DFT results

Hf5Te4(110) covered by hexagonal Co(10-11) / r2SCAN+rVV10 / separation work 2.10 J/m² / shortest nearest-neighbour distance across the interface 2.45 angstrom / work function of Co minus that of Hf5Te4 1.20 eV
In(101)/MoO2(010) (tugarinovite type) / r2SCAN+rVV10 (remark: this method failed its lab check) / ideal work of separation (W_sep) 0.72 J/m² / work of adhesion (capped at twice the metal surface energy) 0.72 J/m² / contact angle θ 66 deg
Fm-3m LiBr(100) on Fd-3m Ge(100), fit 3 / r2SCAN+rVV10 / separation work 0.374 J/m² / shortest nearest-neighbour distance across the interface 2.63 angstrom / interface dipole barrier -0.789 eV
TiAl(101)/ScN(001) (rock salt type) / r2SCAN+rVV10 (remark: this method failed its lab check) / ideal work of separation (W_sep) 1.47 J/m² / work of adhesion (capped at twice the metal surface energy) 1.47 J/m² / contact angle θ 106 deg
Fm-3m HoS(100) on P-4m2 AlGaAs2(100) [zincblende (110)] / r2SCAN+rVV10 (remark: this method failed a lab check: work of separation) / separation work 1.23 J/m²
KF(100) covered by Au(100) / r2SCAN+rVV10 (remark: this method failed a lab check: work of separation) / separation work 0.365 J/m²
I4/mcm Hf2Ge(112) on P63/mmc Ru(0001) / r2SCAN+rVV10 / separation work 4.49 J/m² / shortest nearest-neighbour distance across the interface 2.51 angstrom / work function of Hf2Ge minus that of Ru -1.42 eV
ZrB2(11-20) covered by BaMoO3(100) / r2SCAN+rVV10 / separation work 2.97 J/m² / shortest nearest-neighbour distance across the interface 2.10 angstrom / work function of BaMoO3 minus that of ZrB2 -0.923 eV